DFT results

Formula, Space group, Method, Remark, Result
orthorhombic TiRuAl, Amm2, PET-OMAD-S (machine-learned potential), -, cell volume V (Z = 8) 361.1 Å³; volume per atom 15.05 Å³
rhombohedral Sr6Ir5O15, R32, r²SCAN, -, "cell volume V (hexagonal axes, 78 atoms) 1070 Å³"
monoclinic Nb2CrMn3Ni6, C2/m, GGA-PBEsol, doubtful, cell volume V 282.6 Å³; number of atoms in the cell 24
BaMgSi, P4/nmm, WC, -, cell volume V (6 atoms) 164.7 Å³
trigonal PbTb2I2, P-3m1, r2SCAN+rVV10, -, cell volume V 178.0 Å³; number of atoms in the cell 5
tetragonal W3Ge, P4/mmm, HISS, -, cell volume V (Z = 1) 61.01 Å³; volume per atom 15.25 Å³
tetragonal K2AuBr4, P4/mmm, r2SCAN+SOC, -, cell volume V (Z = 1) 239.9 Å³
cubic Ba6HfO8, Fm-3m, GGA-PBEsol, -, cell volume V 1210 Å³; number of atoms in the cell 60
orthorhombic RhCdIn, Imma, LDA, -, cell volume V (Z = 4) 240.3 Å³
HfIrAg2, P4/mmm, rSCAN, -, cell volume V 68.70 Å³; number of atoms in the cell 4
orthorhombic BaZn2Si, Pmmn, r2SCAN+SOC, -, cell volume V 178.4 Å³; number of atoms in the cell 8
orthorhombic VSe2, Pnnm, r2SCAN+D4, -, cell volume V 122.2 Å³; number of formula units Z 2
monoclinic HfSn3O8, C2/m, r²SCAN, -, cell volume V (Z = 2) 293.5 Å³
Rb2PtCl4, P4/mmm, GGA-PBEsol, -, cell volume V 220.9 Å³; number of formula units Z 1
Ni3CuAl3, R3m, EAM (force field), doubtful: it relaxed to a cell whose proportions differ from the given one's by over 8%, cell volume V (hexagonal axes) 282.3 Å³; number of formula units Z 3; volume per atom 13.44 Å³
monoclinic CuAl2SiTe6, P21, r2SCAN+rVV10, -, cell volume V 1266 Å³; number of formula units Z 4
triclinic C28H30O2S2, P-1, rVV10, -, cell volume V 570.1 Å³; number of atoms in the cell 62
tetragonal MoCr5Al2, P-4m2, r²SCAN, -, cell volume V (8 atoms) 99.41 Å³; volume per atom 12.43 Å³
tetragonal La2PdPt3Sb4, P-4m2, r²SCAN, -, cell volume V 230.2 Å³; number of formula units Z 1; volume per atom 23.02 Å³
cubic RbMgCl3, -, GGA-PBEsol, -, cell volume V (5 atoms) 123.1 Å³
rhombohedral RuFe3Sn4, R3, GGA-PBEsol, -, cell volume V (hexagonal axes) 384.1 Å³; number of formula units Z 3
rhombohedral SnCd6Se5Te2, R3m, HSE, -, cell volume V (hexagonal axes) 1332 Å³; number of formula units Z 3; volume per atom 31.73 Å³
orthorhombic SrAg2AlSe4, I222, r2SCAN+rVV10, -, cell volume V 387.2 Å³; number of atoms in the cell 16
trigonal V3NbAl2N2, P3m1, GGA-PBEsol, -, cell volume V 96.11 Å³; number of formula units Z 1; volume per atom 12.01 Å³
MgIn2Ga, I-4m2, MACE-MPA-0 (machine-learned potential), -, cell volume V (8 atoms) 186.7 Å³
ZrAu2, Cmmm, PET-OMat-S (machine-learned potential), -, cell volume V 112.0 Å³; number of formula units Z 2
B2NP, P3m1, MACE-MPA-0 (machine-learned potential), -, cell volume V 36.26 Å³; number of formula units Z 1
TiNb3C2P2, P3m1, optPBE-vdW, -, cell volume V (8 atoms) 108.5 Å³
λ-LaBO3, -, r²SCAN, -, cell volume V (20 atoms) 248.0 Å³
tetragonal BaLaFeO4, I4mm, r²SCAN, -, cell volume V (14 atoms) 206.5 Å³; volume per atom 14.75 Å³
GdSb2O4Cl, P4/mmm, r²SCAN, -, cell volume V 127.4 Å³; number of atoms in the cell 8
orthorhombic TiBeB, Pnma, GGA-PBE, -, cell volume V 116.3 Å³; number of atoms in the cell 12